With r²SCAN, we obtain for platinum gold iridium oxide (Pt2Au2IrO5) in Pm, monoclinic a formation enthalpy of -0.53 eV/atom.
Calculations on Cu3(PO4)2 in P-1, triclinic with r2SCAN and HSE06 yield a frequency of the most intense IR-active phonon of 1097 cm⁻¹, an intensity of the strongest IR band of 2109 km/mol, a total integrated IR intensity of 9176 km/mol and a maximum polar-mode LO frequency ωLO of 1204 cm⁻¹.
Calculations on intermetallic Hf5ZrAl3 in P63/mcm, hexagonal with r²SCAN yield a principal component of the electric field gradient at the zirconium site of 2.85 ×10²¹ V/m², a Zr quadrupolar asymmetry parameter ηQ of 0.00, a size of the Zr NMR quadrupolar coupling CQ of 12.1 MHz, a highest NQR transition frequency for Zr of 3.64 MHz, a principal component of the electric field gradient at the aluminum site of 0.70 ×10²¹ V/m² and an Al quadrupolar asymmetry parameter ηQ of 0.40.
With r2SCAN+SOC, we obtain for Cu2Al2Te3Se in C2, monoclinic an intrinsic S at 900 K of -400 μV K⁻¹.
Calculations on PtSeO3 in P21/m, monoclinic with r2SCAN+SOC yield an intrinsic S at 900 K of -372 μV K⁻¹.
Calculations on barium gadolinium copper sulfide (Ba2GdCu5S6) in C2/m, monoclinic with r²SCAN yield a cell volume per atom of 20.3 Å³ per atom.
Calculations on intermetallic Mg2Pd6Au in P42/mnm, tetragonal with r²SCAN yield a mean Bader charge on magnesium atoms of 1.62 e, a mean Bader charge on palladium atoms of -0.44 e and a mean Bader charge on gold atoms of -0.62 e.
With r2SCAN+rVV10, we obtain for sodium thallium silver iodide (NaTl2AgI4) in P2/m, monoclinic a mean Bader charge on sodium atoms of 0.86 e, a mean Bader charge on thallium atoms of 0.58 e, a mean Bader charge on silver atoms of 0.42 e and a mean Bader charge on iodine atoms of -0.61 e.
Calculations on Ca on Zr's site next to interstitial F in monoclinic ZrO2 in P21/c with HSE (remark: Ca_Zr–F_i(-1) can rearrange into a lower defect; the host may rearrange around Ca_Zr–F_i(-1); Ca_Zr–F_i can rearrange into a lower defect; the host may rearrange around Ca_Zr(0); the host may rearrange around F_i(0); F_i can rearrange into a lower defect) yield an E_bind (positive means attraction) for neutral pair from neutral constituents of 0.68 eV.
Calculations on rubidium sodium iridium chloride (Rb2NaIrCl6) in Fm-3m, cubic with WC yield an effective mass of electrons of 0.65 mₑ.
With r²SCAN, we obtain for MgRu6Si5 in Immm a mean Bader charge on magnesium atoms of 1.62 e, a mean Bader charge on ruthenium atoms of -0.89 e and a mean Bader charge on silicon atoms of 0.74 e.
With r²SCAN, we obtain for the (001) surface of intermetallic NbAgHg in Cmme, orthorhombic an electron work function of 4.29 eV.
With r²SCAN, we obtain for zinc beryllium oxide (Zn3BeO4) in I-42m, tetragonal a cell volume per atom of 10.3 Å³ per atom.
With r2SCAN+rVV10, from the optical spectrum, we obtain for La4Mg2P3S2 in P-3m1, trigonal an intraband plasma energy ħω_p of 3.08 eV.
Calculations on Cu on the Sn site in Pb6Sn2S7Se in Pmmm, orthorhombic (1 out of 4) with N12 (remark: doubtful: the cell's symmetry or starting geometry may have kept it from a lower structure) yield a ΔE_sub of 1.52 eV.
Calculations on In2CF2 in P-3m1, trigonal with r2SCAN+D3(BJ)-ATM yield a computed bandgap of 0.00 eV.